CaPtN (P4/mmm) | PBEsol | bulk modulus 115 GPa
Pd4Au3In (I4/mmm) | r2SCAN | bulk modulus 160 GPa
RbAu3Te2 (P-3m1) | LDA (remark: doubtful: it relaxed to a cell whose proportions differ from the given one's by over 8%) | bulk modulus 19 GPa
Cu2Al2Te3Se (C2) | r2SCAN+rVV10 | bulk modulus 62 GPa